Simulation summary

- intermetallic Sr₂MgCu in No. 38: DFT (r2SCAN) colour CIELAB (L*) 87, colour CIELAB (a*) -4, colour CIELAB (b*) 8, colour CIELAB (C*) 9
- cesium rubidium tin bromide (Cs₂RbSn₂Br₇) in No. 139: r2SCAN+rVV10 mean Bader charge (Cs) 0.87 e, mean Bader charge (Rb) 0.90 e, mean Bader charge (Sn) 1.17 e, mean Bader charge (Br) -0.71 e
- Ca5MgSe6 in C2/m, holes: HSE06 with spin–orbit coupling highest power factor over relaxation time (300 K) 5.6 ×10¹⁰ W/(m K² s), highest power factor over relaxation time (600 K) 15 ×10¹⁰ W/(m K² s), highest power factor over relaxation time (900 K) 27 ×10¹⁰ W/(m K² s)
- SrPdGe2 in Cmcm: DFT (r2SCAN) colour CIELAB (L*) 72, colour CIELAB (a*) 2, colour CIELAB (b*) 6, colour CIELAB (C*) 6
- La2Pd3ZnAs4 in P-4m2: DFT (r2SCAN) electrons per atom (filled shells, La 5d) 2.1, band centre from the Fermi level (filled shells, La 5d) -3.10 eV, electrons per atom (filled shells, La 4f) 0.2, band centre from the Fermi level (filled shells, La 4f) -1.90 eV, electrons per atom (filled shells, Pd 4d) 9.2, band centre from the Fermi level (filled shells, Pd 4d) -3.76 eV
- glassy As-Te-Se (33 at.% Te and 28 at.% Se, balance As): r2SCAN+rVV10 (remark: a learned potential made the glass) density 4.996 g/cm³, Young's modulus 18.627 GPa, mean coordination 2.423, mean bond length 2.555 Å, formation energy 0.047 eV/atom
- Th₂As₃S in No. 11: DFT (r2SCAN) formation energy -1.53 eV per atom
- intermetallic Fe₈Co₃Pt₂Ni₃ in No. 38: DFT (PBEsol) density of states within about 0.4 eV of the Fermi level 1.042 states/eV per atom, spin polarisation near the Fermi level -35.06 %, largest spin moment on one atom 2.671 μB
- amorphous Ge25Se55Te20: r2SCAN+rVV10 (remark: a learned potential made the glass; its conductivities tend to be high) Cahill-Pohl minimum thermal conductivity at 300 K 0.24 W/(m K), Cahill-Pohl minimum thermal conductivity at high temperature 0.24 W/(m K), longitudinal speed of sound 2.11 km/s, transverse speed of sound 1.15 km/s
- strontium nickel copper nitride (Sr₂NiCuN) in No. 123: DFT (r2SCAN) elastic constant (C11) 117 GPa, elastic constant (C12) 22.7 GPa, elastic constant (C13) 33.1 GPa, elastic constant (C44) 25.0 GPa, elastic constant (C66) 23.0 GPa
- tantalum iodide (Ta₃I₇) in No. 64: hybrid DFT (HSE06) computed band gap 1.26 eV
- AlInN₂ (010) [wurtzite (10-10)]/CaHCl (001) junction, fit 2: r2SCAN+rVV10 with HSE06 band edges valence offset (film less substrate) 1.64 eV, conduction offset (film less substrate) -0.764 eV
- MgPaPuO6 in P-31c: r2SCAN+U magnetic moment 0.33 μB per atom
- NaBS₂O₈ in No. 13, electron trapped by its own lattice distortion: DFT (r2SCAN) hopping barrier 2.03 eV
- chalcopyrite BeSiN₂ in No. 122: DFT (r2SCAN) electronic permittivity 4.29, ionic permittivity 3.98, refractive index 2.07, birefringence 0.009, reflectance below the gap 0.122, electronic polarisability 4.15 Å³ per formula unit
- intermetallic Pt₂Ag₃Zn₄ in No. 12: DFT (r2SCAN) interband ε2 (3 eV) 6.6, interband ε2 (5 eV) 5.4